monoclinic Sc5ZrC4 [C2/m, #12] by r²SCAN -> mean Bader charge on scandium atoms 1.38 e, mean Bader charge on zirconium atoms 1.99 e, mean Bader charge on carbon atoms -2.22 e
triclinic C13H15N5O2S [P-1, #2] by r2SCAN+rVV10 -> mean Bader charge on carbon atoms 0.45 e, mean Bader charge on hydrogen atoms 0.14 e, mean Bader charge on oxygen atoms -1.20 e, mean Bader charge on nitrogen atoms -1.10 e, mean Bader charge on sulfur atoms 0.06 e
hexagonal DyCuCd [P-62m, #189] by r²SCAN -> mean Bader charge on dysprosium atoms 1.50 e, mean Bader charge on copper atoms -0.95 e, mean Bader charge on cadmium atoms -0.54 e
monoclinic Na2LiInF6 [P2_1/c, #14] by r²SCAN -> mean Bader charge on sodium atoms 0.91 e, mean Bader charge on lithium atoms 0.92 e, mean Bader charge on indium atoms 2.16 e, mean Bader charge on fluorine atoms -0.82 e
monoclinic DyMoO4Cl [C2/m, #12] by r²SCAN -> mean Bader charge on dysprosium atoms 2.27 e, mean Bader charge on molybdenum atoms 2.77 e, mean Bader charge on oxygen atoms -1.08 e, mean Bader charge on chlorine atoms -0.74 e
monoclinic Ba8Pd2Cu [C2/m, #12] by r2SCAN+rVV10 -> mean Bader charge on barium atoms 0.58 e, mean Bader charge on palladium atoms -1.58 e, mean Bader charge on copper atoms -1.51 e
monoclinic Ca3Ag4Ga2 [C2/m, #12] by r²SCAN -> mean Bader charge on calcium atoms 1.40 e, mean Bader charge on silver atoms -0.86 e, mean Bader charge on gallium atoms -0.38 e
hexagonal Mg6RhBi2 [P-62m, #189] by r²SCAN -> mean Bader charge on magnesium atoms 1.47 e, mean Bader charge on rhodium atoms -4.31 e, mean Bader charge on bismuth atoms -2.27 e
trigonal K3Cd2ZnF9 [P-3m1, #164] by r²SCAN -> mean Bader charge on potassium atoms 0.91 e, mean Bader charge on cadmium atoms 1.49 e, mean Bader charge on zinc atoms 1.52 e, mean Bader charge on fluorine atoms -0.80 e
NiTe6O13 [R-3] by r2SCAN+U -> mean Bader charge on nickel atoms 1.42 e, mean Bader charge on tellurium atoms 2.43 e, mean Bader charge on oxygen atoms -1.23 e
Ba2RhPdIn6 [Immm] by r²SCAN -> mean Bader charge on barium atoms 1.13 e, mean Bader charge on rhodium atoms -0.99 e, mean Bader charge on palladium atoms -0.95 e, mean Bader charge on indium atoms -0.05 e
Zr6CoP2 [P-62m] by r²SCAN -> mean Bader charge on zirconium atoms 1.00 e, mean Bader charge on cobalt atoms -2.06 e, mean Bader charge on phosphorus atoms -1.97 e